Calculated properties

With r2SCAN meta-GGA, we obtain for Fe5Ni7 [C2/m, #12] an elastic constant (C46) of -7.1 GPa. With r2SCAN meta-GGA, we obtain for FeCo6Pt [C2/m] an elastic constant (C11) of 304 GPa, an elastic constant (C12) of 176 GPa, an elastic constant (C13) of 124 GPa, an elastic constant (C22) of 251 GPa, an elastic constant (C23) of 182 GPa and an elastic constant (C33) of 308 GPa. With r2SCAN meta-GGA, we obtain for Ca3Pt3Ge [C2/m] an elastic constant (C44) of 29.6 GPa, an elastic constant (C55) of 31.9 GPa, an elastic constant (C66) of 32.4 GPa, an elastic constant (C15) of 1.2 GPa, an elastic constant (C25) of 6.3 GPa and an elastic constant (C35) of -5.0 GPa. With r2SCAN meta-GGA, we obtain for CuZn2TeO6 [P21/c] an elastic constant (C11) of 241 GPa, an elastic constant (C12) of 137 GPa, an elastic constant (C13) of 114 GPa, an elastic constant (C22) of 329 GPa, an elastic constant (C23) of 103 GPa and an elastic constant (C33) of 132 GPa. With r2SCAN meta-GGA, we obtain for Cr3Si4 [I4/mmm] an elastic constant (C11) of 343 GPa, an elastic constant (C12) of 163 GPa, an elastic constant (C13) of 132 GPa, an elastic constant (C33) of 472 GPa, an elastic constant (C44) of 219 GPa and an elastic constant (C66) of 204 GPa. With r²SCAN+U, we obtain for MnTiO3 [C2/m] an elastic constant (C11) of 112 GPa, an elastic constant (C12) of 125 GPa, an elastic constant (C13) of 78.3 GPa, an elastic constant (C22) of 262 GPa, an elastic constant (C23) of 100 GPa and an elastic constant (C33) of 183 GPa. With r2SCAN meta-GGA, we obtain for FeSeS [Pmn21, #31] an elastic constant (C11) of 273 GPa, an elastic constant (C12) of 91.2 GPa, an elastic constant (C13) of 38.1 GPa, an elastic constant (C22) of 278 GPa, an elastic constant (C23) of 39.6 GPa and an elastic constant (C33) of 355 GPa. With r2SCAN meta-GGA, we obtain for Mg6Ga2Al [C2/m, #12] an elastic constant (C44) of 27.6 GPa, an elastic constant (C55) of 24.6 GPa, an elastic constant (C66) of 27.5 GPa, an elastic constant (C15) of -0.2 GPa, an elastic constant (C25) of -2.8 GPa and an elastic constant (C35) of -3.5 GPa. With r2SCAN meta-GGA, we obtain for Zr4Mo3 [P6/mmm, #191] an elastic constant (C11) of 227 GPa, an elastic constant (C12) of 155 GPa, an elastic constant (C13) of 94.5 GPa, an elastic constant (C33) of 203 GPa and an elastic constant (C44) of 36.6 GPa. With r2SCAN meta-GGA, we obtain for BaMg2Si2O7 [C2/c] an elastic constant (C11) of 98.1 GPa, an elastic constant (C12) of 27.4 GPa, an elastic constant (C13) of 58.3 GPa, an elastic constant (C22) of 124 GPa, an elastic constant (C23) of 56.8 GPa and an elastic constant (C33) of 140 GPa. Calculations on Mg4IrPtSi2 [P-6m2, #187] with r2SCAN meta-GGA yield an elastic constant (C11) of 265 GPa, an elastic constant (C12) of 112 GPa, an elastic constant (C13) of 40.5 GPa, an elastic constant (C33) of 160 GPa and an elastic constant (C44) of 68.9 GPa. With r²SCAN+rVV10, we obtain for C18H20CuN2O4 [P-1, #2] an elastic constant (C11) of 28.9 GPa, an elastic constant (C12) of 14.3 GPa, an elastic constant (C13) of 4.2 GPa, an elastic constant (C22) of 18.6 GPa, an elastic constant (C23) of 7.7 GPa and an elastic constant (C33) of 26.4 GPa.